Computed values

Na4SnO4 [P-1], (010) surface, ending in O over O and 2 Na, from the bulk band edges by DFT-HSE06 -> E$_{vac}$ − E$_{CBM}$ 3.53 eV